Q: What does r2SCAN+rVV10 give for P41212 SiO2(100) on F-43m CdTe(100)?
A: The shortest distance across is 2.14 Å.

Q: What does r2SCAN+rVV10 give for I41md NbAs(001) on Fd-3m MgCu2(100)?
A: The shortest distance across is 2.65 Å.

Task: estimate the r2SCAN+rVV10 result for In2O3 (100) on KF (100).
Answer: shortest distance across 2.05 Å

Q: What does r2SCAN+rVV10 give for Pm (0001) on RuAs2 (101), coincidence cell 2?
A: The shortest distance across is 2.84 Å and the interface dipole is -1.48 eV.

Q: What does r2SCAN+rVV10 give for Ni (100) on ScTaO4 (010)?
A: The shortest distance across is 1.94 Å and the interface dipole is 1.10 eV.

Task: estimate the r2SCAN+rVV10 result for Pnma Pd3B(001) on P21/c La2Si2O7(011).
Answer: shortest distance across 1.39 Å and interface dipole 2.59 eV

Task: estimate the r2SCAN+rVV10 result for TiC (100) on LuNiSb (100).
Answer: shortest distance across 1.81 Å and interface dipole 0.941 eV

Q: What does r2SCAN+rVV10 give for Fd-3m Pd13Te3(100) on Fm-3m PbSe(100)?
A: The shortest distance across is 2.53 Å.

Task: estimate the r2SCAN+rVV10 result for Ca4As2O (001) on MgSc2S4 (100).
Answer: shortest distance across 2.60 Å

Q: What does r2SCAN+rVV10 give for Ag (110) on InN (11-20)?
A: The shortest distance across is 2.21 Å and the interface dipole is -0.539 eV.

Q: What does r2SCAN+rVV10 give for YRh2 (100) on HfO2 (010) [Pbca]?
A: The shortest distance across is 2.19 Å and the interface dipole is -0.38 eV.

Q: What does r2SCAN+rVV10 give for Pt (100) on YGe3 (010)?
A: The shortest distance across is 2.53 Å and the contact potential is 0.761 eV.

Task: estimate the r2SCAN+rVV10 result for SiO2 (110) [I-42d] on Gd3BiO3 (001).
Answer: shortest distance across 1.63 Å

Q: What does r2SCAN+rVV10 give for ZrH2 (101) on CaMg2As2 (0001)?
A: The shortest distance across is 2.00 Å and the interface dipole is 0.94 eV.

Task: estimate the r2SCAN+rVV10 result for Fm-3m Pd(100) on Fm-3m BaO(100).
Answer: shortest distance across 2.24 Å and interface dipole 3.08 eV

Q: What does r2SCAN+rVV10 give for BP (111)B on WSe2 (0001)?
A: The shortest distance across is 3.45 Å and the interface dipole is 0.599 eV.

Q: What does r2SCAN+rVV10 give for Pnma NiGe(101) on F-43m SiC(110)?
A: The shortest distance across is 1.95 Å and the interface dipole is -0.32 eV.

Q: What does r2SCAN+rVV10 give for P4/mmm MnGa(001) on Pnma Sb2Se3(100)?
A: The shortest distance across is 2.42 Å.

Q: What does r2SCAN+rVV10 give for PbSe (100) on ZnGa2O4 (100)?
A: The shortest distance across is 2.28 Å and the interface dipole is -1.00 eV.

Task: estimate the r2SCAN+rVV10 result for LaZn5 (10-10) on hexagonal CdS (10-10).
Answer: shortest distance across 2.64 Å and interface dipole -1.41 eV

Q: What does r2SCAN+rVV10 give for cubic CuI (100) on AlInAs2 (001) [zincblende (100)], coincidence cell 4?
A: The shortest distance across is 2.31 Å.

Task: estimate the r2SCAN+rVV10 result for Pm-3m YMg(110) on Cm InGa3N4(010) [wurtzite (11-20)].
Answer: shortest distance across 2.13 Å and interface dipole -0.499 eV

Q: What does r2SCAN+rVV10 give for Pm-3m Ti3AlN(110) on R-3m BaGeF6(01-12)?
A: The shortest distance across is 1.91 Å and the interface dipole is 0.461 eV.

Task: estimate the r2SCAN+rVV10 result for Mo (110) on LaCuOS (001).
Answer: shortest distance across 2.49 Å and interface dipole 1.47 eV

Task: estimate the r2SCAN+rVV10 result for GaSb (100) on InGaSb2 (001) [zincblende (100)], coincidence cell 4.
Answer: shortest distance across 2.67 Å

Q: What does r2SCAN+rVV10 give for Ta (110) on ZrSe3 (001)?
A: The shortest distance across is 2.51 Å and the interface dipole is 0.18 eV.

Task: estimate the r2SCAN+rVV10 result for Al6Ge5 (10-11) on RuP2 (010).
Answer: shortest distance across 2.37 Å

Q: What does r2SCAN+rVV10 give for P63/mmc La(0001) on P-3m1 SrMg2Sb2(0001)?
A: The shortest distance across is 3.27 Å and the interface dipole is 0.194 eV.

Task: estimate the r2SCAN+rVV10 result for TiAl (101) on Bi2Te3 (0001).
Answer: shortest distance across 2.62 Å

Task: estimate the r2SCAN+rVV10 result for Fe (100) on BP (100).
Answer: shortest distance across 2.22 Å

Task: estimate the r2SCAN+rVV10 result for Au (110) on LaNbO4 (010).
Answer: shortest distance across 2.28 Å and interface dipole 0.773 eV

Q: What does r2SCAN+rVV10 give for TiTe2 (0001) on Sr3GaN3 (0001)?
A: The shortest distance across is 3.34 Å and the interface dipole is 1.60 eV.